DFT results

DD-RSH-CAM run on Al7BN8 [Cm], Mg interstitial finished: zero phonon line (hole capture at charge +1) = 3.61 eV, mean phonon energy (hole capture at charge +1) = 90 meV, emission width at 300 K (hole capture at charge +1) = 0.82 eV
r2SCAN+rVV10 with HSE06 band edges run on Bi3SbS6 [P21/m], S vacancy, site 2e at 0.75 0.25 0.2 (remark: further charges may be stable) finished: zero phonon line (hole capture at charge 0) = 0.96 eV, relaxation energy (hole capture at charge 0) = 0.44 eV, mean phonon energy (hole capture at charge 0) = 15 meV, lower bound on the Huang Rhys factor (hole capture at charge 0) = 29.1, classical barrier to nonradiative capture (hole capture at charge 0) = 0.16 eV, emission peak if radiative (hole capture at charge 0) = 0.52 eV
r2SCAN with HSE06 band edges run on chalcopyrite BeSnAs2 [I-42d], interstitial As finished: zero phonon line (hole capture at charge -1) = 0.67 eV, relaxation energy (hole capture at charge -1) = 0.23 eV, emission peak if radiative (hole capture at charge -1) = 0.45 eV, emission width at 300 K (hole capture at charge -1) = 0.26 eV
r2SCAN with HSE06 band edges run on Y3BiO7 [P-1], Mg on Y's site, site 2i at 0.46 0.99 0.25 finished: zero phonon line (electron capture at charge 0) = 2.03 eV, relaxation energy (electron capture at charge 0) = 1.09 eV, mean phonon energy (electron capture at charge 0) = 51 meV, lower bound on the Huang Rhys factor (electron capture at charge 0) = 21.5, classical barrier to nonradiative capture (electron capture at charge 0) = 0.20 eV, emission peak if radiative (electron capture at charge 0) = 0.94 eV
r2SCAN+rVV10 with HSE06 band edges run on diamminemagnesium chloride (Mg(NH3)2Cl2) [C2/m], substitutional Mn on the Mg site (remark: The perfect crystal gains by a distortion that a defect or a carrier set off in another calculation, so it is probably unstable at 0 K, and these numbers are for the undistorted form) finished: zero phonon line (electron capture at charge +1) = 4.46 eV, relaxation energy (electron capture at charge +1) = 1.10 eV, mean phonon energy (electron capture at charge +1) = 58 meV, lower bound on the Huang Rhys factor (electron capture at charge +1) = 19.0, classical barrier to nonradiative capture (electron capture at charge +1) = 2.57 eV, emission peak if radiative (electron capture at charge +1) = 3.36 eV
r2SCAN with HSE06 band edges run on BaTi2O5 [Pnma], Ta on Ti's site, site 4c at 0.27 0.25 0.9 (remark: further charges may be stable) finished: zero phonon line (hole capture at charge 0) = 4.02 eV, relaxation energy (hole capture at charge 0) = 0.63 eV, mean phonon energy (hole capture at charge 0) = 81 meV, lower bound on the Huang Rhys factor (hole capture at charge 0) = 7.8, classical barrier to nonradiative capture (hole capture at charge 0) = 4.59 eV, emission peak if radiative (hole capture at charge 0) = 3.39 eV
r2SCAN with HSE06 band edges run on Bi6ZnO7(PO4)2 [C2], substitutional Cl on the O site, 4c site (0.07, 0.91, 0.71) (remark: further charges may be stable) finished: zero phonon line (hole capture at charge 0) = 3.13 eV, relaxation energy (hole capture at charge 0) = 1.38 eV, mean phonon energy (hole capture at charge 0) = 36 meV, classical barrier to nonradiative capture (hole capture at charge 0) = 0.55 eV, emission peak if radiative (hole capture at charge 0) = 1.75 eV, emission width at 300 K (hole capture at charge 0) = 0.68 eV
r2SCAN with HSE06 band edges run on brannerite-type zinc metavanadate, substitutional Ni on the Zn site finished: zero phonon line (electron capture at charge +1) = 2.76 eV, relaxation energy (electron capture at charge +1) = 0.75 eV, mean phonon energy (electron capture at charge +1) = 75 meV, emission peak if radiative (electron capture at charge +1) = 2.01 eV, emission width at 300 K (electron capture at charge +1) = 0.59 eV
r2SCAN+rVV10 with HSE06 band edges run on praseodymium oxide bromide (PrOBr) [P4/nmm], antisite O on the Br sublattice finished: zero phonon line (electron capture at charge 0) = 3.45 eV, relaxation energy (electron capture at charge 0) = 1.23 eV, mean phonon energy (electron capture at charge 0) = 37 meV, lower bound on the Huang Rhys factor (electron capture at charge 0) = 33.4, emission peak if radiative (electron capture at charge 0) = 2.23 eV
r2SCAN with HSE06 band edges run on chalcopyrite ZnSiAs2 [I-42d], As on Zn's site finished: zero phonon line (hole capture at charge 0) = 1.12 eV, relaxation energy (hole capture at charge 0) = 0.53 eV, mean phonon energy (hole capture at charge 0) = 18 meV, lower bound on the Huang Rhys factor (hole capture at charge 0) = 29.9, classical barrier to nonradiative capture (hole capture at charge 0) = 0.16 eV, emission peak if radiative (hole capture at charge 0) = 0.58 eV
r2SCAN with HSE06 band edges run on strontium metaborate (SrB2O4) [Pbcn], Sr self-interstitial (remark: further charges may be stable) finished: zero phonon line (hole capture at charge +1) = 5.08 eV, relaxation energy (hole capture at charge +1) = 2.03 eV, mean phonon energy (hole capture at charge +1) = 89 meV, emission peak if radiative (hole capture at charge +1) = 3.06 eV, emission width at 300 K (hole capture at charge +1) = 1.03 eV
r2SCAN with HSE06 band edges run on monoclinic lanthanum orthotantalate, vacant Ta site (remark: further charges may be stable) finished: zero phonon line (electron capture at charge -1) = 2.81 eV
r2SCAN+rVV10 with HSE06 band edges run on Ga5As3Se3 [Pmm2], antisite Se on the Ga sublattice, Wyck. 2h, x/a = 0.5, y/b = 0.17, z/c = 0.5 finished: zero phonon line (electron capture at charge 0) = 0.90 eV, relaxation energy (electron capture at charge 0) = 0.54 eV, mean phonon energy (electron capture at charge 0) = 18 meV, classical barrier to nonradiative capture (electron capture at charge 0) = 0.06 eV
r2SCAN with HSE06 band edges run on CdZnS2 [Pmc21], S on Zn's site (remark: further charges may be stable) finished: zero phonon line (hole capture at charge -2) = 1.64 eV, relaxation energy (hole capture at charge -2) = 0.45 eV, mean phonon energy (hole capture at charge -2) = 22 meV, lower bound on the Huang Rhys factor (hole capture at charge -2) = 20.7, classical barrier to nonradiative capture (hole capture at charge -2) = 0.78 eV, emission peak if radiative (hole capture at charge -2) = 1.19 eV
r2SCAN with HSE06 band edges run on Zn2Ti3O8 [P4332], interstitial Ti (remark: further charges may be stable) finished: zero phonon line (hole capture at charge +3) = 3.05 eV, relaxation energy (hole capture at charge +3) = 0.76 eV, mean phonon energy (hole capture at charge +3) = 77 meV, lower bound on the Huang Rhys factor (hole capture at charge +3) = 10.0, classical barrier to nonradiative capture (hole capture at charge +3) = 1.71 eV, emission peak if radiative (hole capture at charge +3) = 2.28 eV
r2SCAN with HSE06 band edges run on beta-magnesium molybdate, Mg self-interstitial (remark: further charges may be stable) finished: zero phonon line (hole capture at charge +1) = 3.25 eV
r2SCAN with HSE06 band edges run on RbNdMo2O8 [Pbcn], F on O's site, site 8d at 0.23 0.41 0.68 finished: zero phonon line (hole capture at charge 0) = 3.89 eV, relaxation energy (hole capture at charge 0) = 1.09 eV, mean phonon energy (hole capture at charge 0) = 75 meV, lower bound on the Huang Rhys factor (hole capture at charge 0) = 14.5, classical barrier to nonradiative capture (hole capture at charge 0) = 1.78 eV, emission peak if radiative (hole capture at charge 0) = 2.79 eV
r2SCAN with HSE06 band edges run on 9R perovskite barium metasilicate, vacant Si site, 6c site (0, 0, 0.38) finished: zero phonon line (electron capture at charge -3) = 3.64 eV, relaxation energy (electron capture at charge -3) = 0.96 eV, mean phonon energy (electron capture at charge -3) = 61 meV, lower bound on the Huang Rhys factor (electron capture at charge -3) = 15.7, classical barrier to nonradiative capture (electron capture at charge -3) = 1.88 eV, emission peak if radiative (electron capture at charge -3) = 2.68 eV
r2SCAN with HSE06 band edges run on CsSb(PO4)2 [P-3], substitutional Ge on the Sb site (remark: further charges may be stable) finished: zero phonon line (electron capture at charge 0) = 3.12 eV, relaxation energy (electron capture at charge 0) = 1.33 eV, mean phonon energy (electron capture at charge 0) = 84 meV, classical barrier to nonradiative capture (electron capture at charge 0) = 0.60 eV, emission peak if radiative (electron capture at charge 0) = 1.79 eV, emission width at 300 K (electron capture at charge 0) = 0.82 eV
hybrid DFT (HSE06) run on Ga7BN8 [Cm], interstitial Ga (remark: further charges may be stable) finished: zero phonon line (hole capture at charge +2) = 2.69 eV, relaxation energy (hole capture at charge +2) = 1.31 eV, mean phonon energy (hole capture at charge +2) = 87 meV, lower bound on the Huang Rhys factor (hole capture at charge +2) = 15.0, classical barrier to nonradiative capture (hole capture at charge +2) = 0.37 eV, emission peak if radiative (hole capture at charge +2) = 1.38 eV
r2SCAN with HSE06 band edges run on Ba3Sc4O9 [R-3m], vacant O site, Wyck. 18h, x/a = 0.16, y/b = 0.84, z/c = 0.78 (remark: further charges may be stable) finished: zero phonon line (hole capture at charge +1) = 3.26 eV, relaxation energy (hole capture at charge +1) = 1.08 eV, mean phonon energy (hole capture at charge +1) = 50 meV, lower bound on the Huang Rhys factor (hole capture at charge +1) = 21.7, classical barrier to nonradiative capture (hole capture at charge +1) = 1.11 eV, emission peak if radiative (hole capture at charge +1) = 2.19 eV
r2SCAN with HSE06 band edges run on CsTaB2O6 [Pmn21], substitutional F on the O site, Wyck. 2a, frac. coords. 0 0.04 0.38 (remark: further charges may be stable) finished: zero phonon line (hole capture at charge 0) = 4.31 eV, relaxation energy (hole capture at charge 0) = 0.58 eV, mean phonon energy (hole capture at charge 0) = 132 meV, classical barrier to nonradiative capture (hole capture at charge 0) = 5.95 eV, emission peak if radiative (hole capture at charge 0) = 3.73 eV
r2SCAN+rVV10 with HSE06 band edges run on CsSbPo2 [P21/c], Sn on Sb's site (remark: further charges may be stable) finished: zero phonon line (electron capture at charge 0) = 0.41 eV, relaxation energy (electron capture at charge 0) = 0.48 eV, mean phonon energy (electron capture at charge 0) = 8 meV, lower bound on the Huang Rhys factor (electron capture at charge 0) = 64.0, classical barrier to nonradiative capture (electron capture at charge 0) = 0.00 eV
r2SCAN with HSE06 band edges run on Li5TaO5 [C2/m], substitutional Mg on the Li site, Wyckoff 4i, at 0.29 0 0.15 in direct coordinates (remark: further charges may be stable) finished: zero phonon line (hole capture at charge 0) = 4.70 eV, relaxation energy (hole capture at charge 0) = 0.62 eV, mean phonon energy (hole capture at charge 0) = 91 meV, lower bound on the Huang Rhys factor (hole capture at charge 0) = 6.8, classical barrier to nonradiative capture (hole capture at charge 0) = 6.71 eV, emission peak if radiative (hole capture at charge 0) = 4.08 eV